Computed values

| Formula | Space group | Functional | Result |
|---|---|---|---|
| CaTl2P2O6 | R-3m, rhombohedral | r2SCAN meta-GGA | electron density of states mass 1.6 m_e; effective density of conduction states at 300 K 5.3e+19 per cm³; distance to the next conduction band 0.45 eV; hole mass 1.1 m_e; hole density of states mass 1.4 m_e; effective density of valence states at 300 K 4e+19 per cm³ |
| hexagonal Hf(10-10) on a monoclinic LuNbO4(010) substrate | - | r2SCAN+rVV10 | shortest distance across 2.04 Å; interface dipole -0.17 eV |